monoclinic Cs₃LaDy₂Se₆ (C2/m) / r²SCAN+rVV10 (remark: 4f levels left out) / convex hull distance ΔE_hull 8 meV per atom / crystal density 5.59 g/cc
orthorhombic YSc₂Ir (Pnma) / DFT-r2SCAN / total magnetic moment per atom 0.07 μB/atom
cubic Cs₄CaCd₃Br₁₂ (Im3̄m) / r²SCAN+rVV10 / volume 33.9 Å^3/atom
tetragonal K₂AlH₄F (P4/mmm) / r²SCAN shifted to the HSE06 gap / n(E ⊥ c) at 589 nm 1.61 / refractive index for 589 nm light polarised parallel to the c-axis 1.53
rhombohedral Er₂Fe₃Al (112̄3) surface (R3̄m) / DFT-r2SCAN / electron work function 3.49 eV
monoclinic RbAgBaBr₄ (P2₁/m) / r²SCAN+rVV10 shifted to the HSE06 gap / long-wavelength refractive index 1.81 / high-frequency relative permittivity 3.29 / n(589 nm) 1.85 / static electronic birefringence 0.048 / refractive-index anisotropy at 589 nm 0.052 / Abbe coefficient 30
Ga2SeS (R3m) / PBEsol+D3 / directionally averaged hole effective mass (harmonic mean) 0.279 m_0
trigonal ScPt₂ZnGa₂ (P3̄m1) / DFT-r2SCAN / C11 240 GPa / C12 166 GPa / C13 88.4 GPa / C33 138 GPa / C44 18.6 GPa / C14 11.0 GPa
trigonal RbAg₃Cd(CN)₆ (P312) / DFT-r2SCAN / formation energy 0.21 eV per atom
orthorhombic La₄Cu₃Zn (Pmm2) / DFT-r2SCAN / (ρλ)_max (worst transport axis) 19.4 ×10⁻¹⁶ Ω m²
Cr₂AlC(0001)/CuBSe₂(110) interface / r²SCAN+rVV10 / shortest nearest-neighbour distance across the interface 2.02 angstrom / interfacial dipole energy 0.34 eV
orthorhombic AgSn₃Se₄ (Cmmm) / r²SCAN+rVV10 / bare plasma frequency ωpl 3.64 eV / √⟨v_F²⟩ 5.60 ×10⁵ m/s / product of resistivity and mean free path 22.0 ×10⁻¹⁶ Ω m² / plasma frequency along the direction where it is lowest 3.49 eV / highest plasma frequency ωp in any direction 3.89 eV / ρλ product along the best axis 18.8 ×10⁻¹⁶ Ω m²
tetragonal Cs₃ZnH₅ (I4/mcm), substitutional Ba on the Cs site, Wyckoff position 8h (0.18, 0.68, 0) / r²SCAN with HSE06 band edges (remark: further charges may be stable) / (0/+1) thermodynamic transition level above the valence band edge 2.91 eV / (0/+1) thermodynamic transition level below the conduction band edge 0.80 eV
Ge(110)/CuAlSe₂(110) interface / r²SCAN+rVV10 / interfacial separation energy per unit area 1.52 J/m^2 / smallest atom-to-atom distance between the two slabs 2.30 angstrom / dipole at the interface 0.08 eV
L10 FePt, at 4 GPa / DFT-PBEsol / theoretical band gap 0.00 eV
AcBr₃(101̄0)/MgB₉N(0001) interface / r²SCAN+rVV10 / work of separation (WoS) 0.482 J/m^2 / shortest nearest-neighbour distance across the interface 2.53 angstrom / interfacial dipole energy -0.0486 eV